Compound; Space group; Method; Result
1e15 cm⁻³ doped GaP of thickness 1 µm; -; VASP (PBE); "breakdown voltage 41.2 V; electron drift velocity under breakdown conditions 0.737 10⁷ cm/s; field at which a hole creates 10⁴ electron–hole pairs per centimetre travelled 0.376 MV/cm"
CuPt-ordered GaAs0.5P0.5; -; DFT (r2SCAN); ΔE_f -0.48 eV/atom
CaCu; Cmcm; DFT (r2SCAN); room-temperature resistivity 9.4 μΩ·cm
Gd2NiRh; Fm-3m; DFT (r2SCAN); "largest atom-resolved magnetic moment 7.09 μB; saturation magnetic polarisation J_s 2.07 T; magnitude of the spin polarization at the Fermi level 20 %; energy gain of the FM state over the most stable alternative spin configuration 5 meV per magnetic atom"